crystal, space group, theory, result
orthorhombic CoCs₂S₄V, No. 70, r2SCAN+rVV10, ΔE to next VB (same spin) 0.00 eV
clinoatacamite dicopper chloride trihydroxide, -, DFT (r2SCAN), ΔE to next VB (same spin) 0.17 eV
tetragonal CrGaO₆W, No. 102, r2SCAN+U, ΔE to next VB (same spin) 0.00 eV
triclinic Cr₅O₁₆P₄, No. 2, r2SCAN+U, ΔE to next VB (same spin) 0.40 eV; ΔE to VB top of opposite spin 0.46 eV